Calculated properties

Calculations on a-Si₀.₅₁Mg₀.₃₁B₀.₁₈O₁.₆ with r2SCAN with HSE06's shift (remark: a learned potential made the glass) yield a theoretical Tauc gap of 6.473 eV and a refractive index at 633 nm of 1.545.

With r2SCAN with HSE06's shift, we obtain for amorphous hafnium silicon zirconium oxynitride (Hf₀.₃₇Si₀.₃₇Zr₀.₂₆O₁.₈₂₅N₀.₁₁₇) (remark: a learned potential made the glass) a theoretical Tauc gap of 4.695 eV and a refractive index at 633 nm of 1.936.

With r2SCAN with HSE06's shift, we obtain for a-La₀.₅₈Ge₀.₂₄Hf₀.₁₈O₁.₇₁ (remark: a learned potential made the glass) a theoretical Tauc gap of 5.418 eV and a refractive index at 633 nm of 1.999.

Calculations on amorphous Ga29Ge12Te59 with r2SCAN with HSE06's shift (remark: a learned potential made the glass; this method failed a lab check: Tauc gap, between like materials) yield a theoretical Tauc gap of 0.885 eV.

Calculations on a-Hf₀.₁₈Ti₀.₀₇Te₀.₇₅Ox with r2SCAN with HSE06's shift (remark: a learned potential made the glass) yield a theoretical Tauc gap of 3.646 eV and a refractive index at 633 nm of 2.131.

Calculations on a-Ti₀.₃₁Zr₀.₂₈Hf₀.₂₆La₀.₁₅O₁.₉₃ with r2SCAN with HSE06's shift (remark: a learned potential made the glass) yield a theoretical Tauc gap of 4.530 eV and a refractive index at 633 nm of 2.184.

Calculations on amorphous aluminum magnesium oxynitride (Al₀.₆₈Mg₀.₃₂O₁.₀₂₅N₀.₂₁) with r2SCAN with HSE06's shift (remark: a learned potential made the glass) yield a theoretical Tauc gap of 4.321 eV and a refractive index at 633 nm of 1.729.

With r2SCAN with HSE06's shift, we obtain for a-Ti₀.₆₁Zr₀.₃₁Ta₀.₀₈O₂.₀₄ (remark: a learned potential made the glass) a theoretical Tauc gap of 4.13 eV and a refractive index at 633 nm of 2.339.

Calculations on amorphous Si64Ti25Al11 oxide with r2SCAN with HSE06's shift (remark: a learned potential made the glass) yield a theoretical Tauc gap of 4.799 eV and a refractive index at 633 nm of 1.624.

Calculations on amorphous Zr71Ta29 oxide with r2SCAN with HSE06's shift (remark: a learned potential made the glass) yield a theoretical Tauc gap of 4.866 eV and a refractive index at 633 nm of 2.149.

Calculations on amorphous Si64Al29B7 oxynitride with 59% N with r2SCAN with HSE06's shift (remark: a learned potential made the glass) yield a theoretical Tauc gap of 4.925 eV and a refractive index at 633 nm of 1.842.

Calculations on amorphous In81W13Zn6 oxide with r2SCAN with HSE06's shift (remark: a learned potential made the glass) yield a theoretical Tauc gap of 2.89 eV and a refractive index at 633 nm of 2.126.

Calculations on amorphous Si68Al32 oxynitride with 49% N with r2SCAN with HSE06's shift (remark: a learned potential made the glass) yield a theoretical Tauc gap of 4.950 eV and a refractive index at 633 nm of 1.817.

With r2SCAN with HSE06's shift, we obtain for amorphous Nb39Hf33Zr28 oxide (remark: a learned potential made the glass) a theoretical Tauc gap of 4.34 eV and a refractive index at 633 nm of 2.177.

Calculations on amorphous hafnium silicon oxynitride (Hf₀.₇₂Si₀.₂₈O₁.₆₈₇N₀.₂₀₉) with r2SCAN with HSE06's shift (remark: a learned potential made the glass) yield a theoretical Tauc gap of 4.521 eV and a refractive index at 633 nm of 2.007.

With r2SCAN with HSE06's shift, we obtain for a-Se₀.₉₄Ga₀.₀₆ (remark: a learned potential made the glass; this method failed a lab check: Tauc gap, between like materials) a theoretical Tauc gap of 1.422 eV.

Calculations on a-Al₀.₈₃Nb₀.₁₇Ox with r2SCAN with HSE06's shift (remark: a learned potential made the glass) yield a theoretical Tauc gap of 4.73 eV and a refractive index at 633 nm of 1.819.

Calculations on a-Zr₀.₇₂Hf₀.₁₄Al₀.₀₇Ba₀.₀₇O₁.₉ with r2SCAN with HSE06's shift (remark: a learned potential made the glass) yield a theoretical Tauc gap of 5.198 eV and a refractive index at 633 nm of 2.110.

Calculations on a-S₀.₅₈Ge₀.₃₁Sb₀.₁₁ with r2SCAN with HSE06's shift (remark: a learned potential made the glass; this method failed a lab check: Tauc gap, between like materials) yield a theoretical Tauc gap of 1.645 eV.

Calculations on a-Bi₀.₃₅Ti₀.₂₄Al₀.₁Te₀.₃₁O₁.₇₈ with r2SCAN with HSE06's shift (remark: a learned potential made the glass) yield a theoretical Tauc gap of 3.726 eV and a refractive index at 633 nm of 2.236.

With r2SCAN with HSE06's shift, we obtain for amorphous silicon oxynitride (SiO₁.₂₄N₀.₅₀₇) (remark: a learned potential made the glass) a theoretical Tauc gap of 5.09 eV and a refractive index at 633 nm of 1.622.

Calculations on a-Ge₀.₃₂Te₀.₃Se₀.₂₄As₀.₁₄ with r2SCAN with HSE06's shift (remark: a learned potential made the glass; this method failed a lab check: Tauc gap, between like materials) yield a theoretical Tauc gap of 0.787 eV.

With r2SCAN with HSE06's shift, we obtain for a-S₀.₃₉Ge₀.₃₇Si₀.₂₄ (remark: a learned potential made the glass; this method failed a lab check: Tauc gap, between like materials) a theoretical Tauc gap of 1.036 eV.

With r2SCAN with HSE06's shift, we obtain for a-Ti₀.₅₉La₀.₄₁O₁.₇₉ (remark: a learned potential made the glass) a theoretical Tauc gap of 4.460 eV and a refractive index at 633 nm of 2.191.